crystal	symmetry	functional	cell volume (Z = 4) [Å³]
NiCd	Pnma	DFT (r2SCAN)	118.5